crystal, space group, functional, result, observed
Fe4NiAl3, Cmmm, PBEsol+DMFT, largest lasting moment of a d shell in the paramagnet 0.651 μB; largest instantaneous moment of a d shell 1.825 μB; mass enhancement of the quasiparticles 1.802, -
CuBr-IV, P4/nmm, r²SCAN+rVV10 shifted to the HSE06 gap, refractive index at long wavelengths 2.13; electronic permittivity 4.54; refractive index at 589 nm 2.22; birefringence at long wavelengths 0.010; birefringence at 589 nm 0.001; onset of direct absorption at 1 per μm 2.56 eV, "CuBr (F-43m): electronic permittivity 4.4; CuBr (cubic, F-43m): refractive index 2.12"